Computed values

TaV3CrRh in Pm | GGA-PBEsol | conventional cell volume (Z = 1): 81.19 Å³
RbCN in Pmmn | r²SCAN | conventional cell volume: 157.5 Å³ | number of atoms in the cell: 6 | volume per atom: 26.25 Å³